perovskite YFO was studied in r²SCAN+U, where its lowest optical vibration at Γ equals 98 cm⁻¹.